Calculated properties

With PBEsol, we obtain for B2 ZnY (space group Pm-3m) a cell volume of 43.68 Å³ and a number of atoms in the cell of 2.
Calculations on Mn$_3$YBa$_4$O$_{12}$ (space group R-3m) with r2SCAN+U yield a cell volume (hexagonal axes, 60 atoms) of 833.4 Å³ and a volume per atom of 13.89 Å³.
Calculations on RuHfSn$_2$O$_6$ (space group C2/m) with PBEsol yield a cell volume of 252.7 Å³ and a number of atoms in the cell of 20.
Calculations on ThSi2-type BaGe2 (space group I41/amd) with PBEsol yield a cell volume of 327.9 Å³ and a number of formula units Z of 4.
With HSE06, we obtain for Rb3ClBr2 (space group P-3m1) a cell volume (Z = 1) of 243.1 Å³.
With SevenNet-0 (machine-learned potential), we obtain for Pt$_3$NiTi$_4$Ge$_4$ (space group P-43m) a cell volume of 207.3 Å³, a number of atoms in the cell of 12 and a volume per atom of 17.28 Å³.
With r2SCAN, we obtain for ZnPd$_9$Sb$_2$ (space group P4/mmm) a cell volume of 187.8 Å³ and a number of formula units Z of 1.
With PBEsol, we obtain for Na$_6$SiO (space group P-6m2) a cell volume (Z = 1) of 176.0 Å³.
With LDA, we obtain for InAgIrMg (space group F-43m) a cell volume of 262.7 Å³, a number of atoms in the cell of 16 and a volume per atom of 16.42 Å³.
With r2SCAN, we obtain for rock salt ScN a cell volume (Z = 4) of 91.01 Å³ and a volume per atom of 11.38 Å³.
Calculations on Cd$_3$Au$_2$K (space group C2/m) with r2SCAN yield a cell volume of 627.8 Å³ and a number of formula units Z of 4.
Calculations on FeHfSi (space group P4/nmm) with PBEsol yield a cell volume of 87.41 Å³ and a number of formula units Z of 2.